First-principles data

Within PBEsol, ScTaCoSi2 [C2/m, #12] is found to have a volume of 14 Å3/atom.